Calculated properties

a learned potential, in random cells that it relaxed and DFT didn't predicts that tetragonal Au1 Ni4 Sb4 Sn1 Y5 (#82) (pair: Sb Sn) has an ordering energy ΔE_ord from a machine-learned interatomic potential, in cells optimised with that potential and not with DFT of -4 meV atom⁻¹.